## La3Ir4Zn4 (I-43m)
PBE results
net magnetic moment μ: 0.00 μB per atom

## SrNiPbSn (Cmcm)
r²SCAN results
net magnetic moment μ: 0.00 μB per atom

## BiVO4 (Cmc21)
PBE results
net magnetic moment μ: 0.00 μB per atom

## InNbS2 (P-6m2)
optB86b-vdW results
net magnetic moment μ: 0.00 μB per atom

## LaAgAs (P4/nmm)
r²SCAN results
net magnetic moment μ: 0.00 μB per atom

## Bi2Mn2Te5 (P-3m1)
r²SCAN+rVV10 results
net magnetic moment μ: 0.00 μB per atom

## KBaBi (P6_3/mmc)
r²SCAN+rVV10 results
net magnetic moment μ: 0.00 μB per atom

## NaLa5Ti5O18 (R3)
r²SCAN results
net magnetic moment μ: 0.00 μB per atom

## Cs2Sr(TeO3)2 (R-3m)
r²SCAN+rVV10 results
net magnetic moment μ: 0.00 μB per atom

## ThCoH3 (Pm-3m)
r²SCAN results
net magnetic moment μ: 0.00 μB per atom

## KGa3Sn (I4mm)
r²SCAN results
net magnetic moment μ: 0.00 μB per atom

## alpha-LiNH2
r²SCAN results
net magnetic moment μ: 0.00 μB per atom

## K2WF7 (C222_1)
r²SCAN+U results
remark: the magnetic order is undecided
net magnetic moment μ: 0.10 μB per atom

## Hf3Ir3GeSi2 (P-62m)
r²SCAN results
net magnetic moment μ: 0.00 μB per atom

## NiRhBe2 (Fm-3m)
PBEsol results
net magnetic moment μ: 0.00 μB per atom

## RuMoF6 (Fm-3m)
r²SCAN+U results
net magnetic moment μ: 0.00 μB per atom